DFT results

- cubic perovskite BaTiO3: PBEsol volume of the unit cell 63.25 Å³, number of atoms in the cell 5
- FeNbO4 in F222, #22: PBE volume of the unit cell 301.2 Å³, number of formula units Z 4
- Na2WO4 in Fddd, #70: r²SCAN volume of the unit cell 845.6 Å³, number of atoms in the cell 56, volume per atom 15.10 Å³
- La3Zn in Cmcm, #63: r²SCAN volume of the unit cell (16 atoms) 502.6 Å³, volume per atom 31.41 Å³